Computed values

Ti$_{3}$V$_{3}$GeSi$_{2}$ [P$\bar{6}$2m, hexagonal]
functional: DFT-PBE
cell volume: 133.3 Å³
number of atoms in the cell: 9